First-principles data

crystal & space group & method & result \\
\hline
Co2FeGeO6 & R3 & r2SCAN+U & elastic constant C$_{15}$ -1.2 GPa \\
CuInTiS$_{3}$ & P2$_{1}$/m & r2SCAN meta-GGA & elastic constant C$_{44}$ 29.1 GPa; elastic constant C$_{55}$ 24.3 GPa; elastic constant C$_{66}$ 23.6 GPa; elastic constant C$_{15}$ 0.3 GPa; elastic constant C$_{25}$ 6.4 GPa; elastic constant C$_{35}$ 21.0 GPa \\
Cu$_{2}$GaAlS$_{4}$ & I$\bar{4}$2m & r2SCAN meta-GGA & elastic constant C$_{11}$ 121 GPa; elastic constant C$_{12}$ 76.5 GPa; elastic constant C$_{13}$ 70.7 GPa; elastic constant C$_{33}$ 118 GPa; elastic constant C$_{44}$ 51.4 GPa; elastic constant C$_{66}$ 55.8 GPa \\
Lu$_{2}$Te$_{5}$O$_{13}$ & P$\bar{1}$ & r2SCAN+rVV10 & elastic constant C$_{11}$ 154 GPa; elastic constant C$_{12}$ 26.9 GPa; elastic constant C$_{13}$ 19.6 GPa; elastic constant C$_{22}$ 103 GPa; elastic constant C$_{23}$ 19.3 GPa; elastic constant C$_{33}$ 86.9 GPa \\